DFT results

r²SCAN run on MgSiAsP (Cc, No. 9), neutral V_As, As-rich conditions finished: formation energy = 3.14 eV
HSE06 run on eta-manganese(II) nitride, -2.4% uniaxial deformation along [001] finished: volume = 11.1 Å³/atom
r²SCAN run on hcp cadmium (P6_3/mmc, No. 194) finished: resistivity times mean free path along worst axis = 12.6 ×10⁻¹⁶ Ω m²
r²SCAN run on NaAl(AsO4)F (C2/c, No. 15), T = 300 K finished: frequency below which heat is carried in 100 nm grains (50%) = 104 cm-1, frequency below which heat is carried in 100 nm grains (90%) = 380 cm-1
r2SCAN+rVV10 run on CePrGeBr2 (P3m1) (remark: 4f levels left out) finished: energy above hull = 0.0 meV/atom, density = 5.30 g/cm³, net moment without the 4f moments of Pr = 0.00 μB per formula unit
r²SCAN run on Rb3TlPu2O9 (P-3m1) finished: net magnetic moment = 0.00 μB/atom
r²SCAN run on Sc3Pd2Ga4 (C2/m, No. 12) finished: unscreened plasma energy of free electrons = 3.24 eV, least unscreened plasma energy over polarisations = 2.75 eV, lowest plasmon = 13.93 eV, plasmonic quality −ε1/ε2 at 633 nm = 0.15, sunlight absorbed by an opaque piece = 44 %, daylight through a 10 nm film = 32 %
r²SCAN run on antifluorite dimagnesium carbide finished: electron density of states mass = 0.60 m_e, effective density of conduction states at 300 K = 1.2e+19 per cm³, distance to the next conduction band = 3.61 eV, hole mass = 0.89 m_e, hole density of states mass = 6.0 m_e, effective density of valence states at 300 K = 3.7e+20 per cm³
r²SCAN run on Sr2Rh4IrSn3 (P-4m2) finished: bulk modulus = 110 GPa
r2SCAN shifted to the HSE06 gap run on K2TlF3 (C2/m, No. 12) finished: refractive index at 589 nm (perpendicular to the ab plane) = 1.65, refractive index at 589 nm (along a) = 1.68, refractive index at 589 nm (along b) = 1.68
HSE12s run on In8SnPb (C2/m), -1.6% biaxial strain in the (010) plane finished: volume = 26.9 Å³/atom
r²SCAN run on MnFeZn2 (I4/mmm) finished: width of hyperbolic range = 0.00 eV, mean interband ε2 from 800 to 2500 nm = 22
Boltzmann equation in r2SCAN+U+rVV10 run on CsNi2CoO6 (P-31m, No. 162), temperature: 300 finished: mean lattice thermal conductivity at 300 K by the Boltzmann equation in r2SCAN+U = 46.15 W/(m K), lattice thermal conductivity in its worst direction at 300 K by the Boltzmann equation in r2SCAN+U = 2.14 W/(m K), ratio of the best direction's lattice thermal conductivity to the worst's at 300 K by the Boltzmann equation in r2SCAN+U = 31.92, mean width of the phonons, as a share of their frequency, at 300 K by the Boltzmann equation in r2SCAN+U = 0.62 %, share of the lattice thermal conductivity that is tunnelling between modes at 300 K by the Boltzmann equation in r2SCAN+U = 1.63 %
HSE06+SOC run on tungsten ditelluride (WTe2) (R3m, No. 160) finished: undoped conductivity over relaxation time (600 K) = 0.00094 ×10¹⁸ per Ω m s, undoped conductivity over relaxation time (900 K) = 0.037 ×10¹⁸ per Ω m s
r²SCAN run on Sr2Pt3O8 (R-3m), at 300 K finished: cubic forces at classical thermal displacements percent of harmonic = 13, four phonon percent of heat carrying phonons scattering = 3, tunnelling percent of conductivity = 1
r2SCAN+rVV10 run on Y2PoSe2 (Immm) finished: energy above hull = 24 meV/atom, cohesive energy = 5.20 eV/atom, density = 5.55 g/cm³, formation energy with spin-orbit coupling = -1.848 eV/atom
HSE06 run on Ba3Er2Cu2PtO10 (C2/m, No. 12) (remark: 4f levels left out) finished: calculated band gap = 3.46 eV
r2SCAN+rVV10 run on FeIn2Se4 (I-42m) finished: net magnetic moment = 0.00 μB/atom
GAM run on FePtO4 (Imm2, No. 44) finished: calculated band gap = 0.00 eV
r2SCAN+U+rVV10 run on CrUBr6 (C2/m, No. 12) finished: volume = 31.5 Å³/atom
r2SCAN+rVV10 run on Bi3Se4Br (C2/m, No. 12), T = 300 K finished: median speed (heat carriers along the worst direction) = 1.0 km/s, median lifetime (heat carriers along the worst direction) = 24 ps
HSE06 run on NaC9H7O7 (P-1, No. 2), -1.5% uniaxial deformation along [001] (remark: doubtful) finished: hole mass (harmonic mean over directions) = 2.390 m_e
r²SCAN run on Y10Sn3Te3 (P-62m, No. 189) finished: mean Bader charge (Y) = 1.25 e, mean Bader charge (Sn) = -2.33 e, mean Bader charge (Te) = -1.83 e
r2SCAN+rVV10 with HSE06 band edges run on bismuth niobate (010)/silicon(110) heterointerface finished: valence offset (film less substrate) = -2.93 eV